formula & symmetry & case & functional & remark & result \\
\hline
trigonal Rh$_9$La$_3$P$_2$ & P$\bar{3}$m1 & - & r²SCAN+SOC & - & DOS near E$_F$ (about ±0.4 eV) 0.606 states/eV per atom \\
Bi24V2O41 & P222 & Ru on V's site & r²SCAN, against HSE06's band edges & - & donor transition level below the conduction band minimum 1.47 eV; acceptor CTL w.r.t. VBM 1.80 eV; min(E$_T$ − E$_V$, E$_C$ − E$_T$) for the deepest defect level 1.32 eV; defect-related photoluminescence (PL) peak energy 0.79 eV; classical energy barrier to non-radiative capture at the defect 0.23 eV \\
monoclinic XeNO$_3$F & P2$_1$/c & - & r²SCAN+rVV10 & - & cohesive energy including spin-orbit coupling 2.60 eV per atom \\
Sr4RhPd & C2/c & - & DFT-r2SCAN & - & ρ × λ (worst axis) 49.5 ×10⁻¹⁶ Ω m² \\
P21/m HfTe3(001) on C2/m GaTe(20-1) & - & - & r²SCAN+rVV10 & this method failed a lab check: work of separation & work of separation W$_{sep}$ 0.258 J m-2 \\
CdI2Cl & C2 & - & DFT-r2SCAN & doubtful: it relaxed to a cell whose proportions differ from the given one's by over 8% & volume 41 Å³ per atom \\
AgCrO4 & C2/m & - & r²SCAN+rVV10 shifted to the HSE06 gap & - & n(0) 2.47; clamped-ion dielectric permittivity ε(∞) 6.09; n(589 nm) 2.80; long-wavelength refractive-index anisotropy 0.620; 589 nm birefringence 1.481; lowest photon energy with direct absorption coefficient α$_{dir}$ ≥ 1 μm⁻¹ 1.99 eV \\
Na3TlCl6 & C2 & - & r²SCAN+rVV10 & - & hole effective mass m$_h$* at 3° to the [101] axis 1.4 mₑ; hole mass along the b-axis 5.1 mₑ; hole effective mass m$_h$* at 2° to the [10$\bar{1}$] axis 8.4 mₑ \\
monoclinic Mn$_4$LaGe$_6$ & Cm & - & DFT-r2SCAN & - & ρ × λ (worst axis) 68.9 ×10⁻¹⁶ Ω m²; spin polarization of the current -62 % \\
orthorhombic HoGeSi(041) surface & Cmcm & - & DFT-r2SCAN & - & E$_{vac}$ − E$_F$ 4.3 eV \\
monoclinic Mn$_2$Sc$_2$C$_3$ & C2/m & - & DFT-r2SCAN & - & stiffness coefficient c$_{46}$ 13.8 GPa \\
3C-GaP & - & Zn–Cd complex (ZnGa–CdGa) & DFT-HSE06 & shallow levels aren't counted & q$_{max}$ (most positive stable charge) 0 e; most negative thermodynamically stable charge state -2 e \\